DFT results

Ba2RuH6 (space group No. 225), neutral missing barium atom, supercell of 36 atoms / r2SCAN / mean outward relaxation of the nearest neighbours around the defect 0.120 Å / maximum host-atom displacement 0.147 Å
3C-SiC (space group No. 216), cobalt dopant on a carbon site, optimal growth conditions for forming the defect / r2SCAN with HSE06 band edges (remark: further charges may be stable) / defect formation energy at the valence band maximum (q = +3) 2.71 eV / defect formation energy at the valence band maximum (q = +2) 2.67 eV / defect formation energy at the valence band maximum (q = +1) 3.24 eV / defect formation energy at the valence band maximum (q = -1) 8.07 eV
K3Mo2Br9 (space group No. 176), (0001) facet, top layer K, then 3 Br, from the bulk band edges / HSE06 / surface IP 6.35 eV
Ba6ZrO8 (space group No. 225) / r2SCAN / electronic contribution to the dielectric constant from r2SCAN 3.68
NiCl6F2 (space group No. 12) / r2SCAN+U+rVV10 / spin polarization P of the electric current -3 %
Pb2ZnTeO6 (space group C2/m) / r2SCAN / hole effective mass along the b axis 1.3 m_e / hole effective mass at 3 degrees from the crystallographic a direction 1.8 m_e / effective mass of holes at 3° to the ab-plane normal 2.3 m_e
Zn2SSe (space group No. 141), external pressure of 2 GPa / r2SCAN (remark: without LO-TO splitting) / highest-frequency Γ mode without LO–TO splitting 272 cm-1
AgBiSCl2 (space group Cmcm) / r2SCAN / incompressibility 42 GPa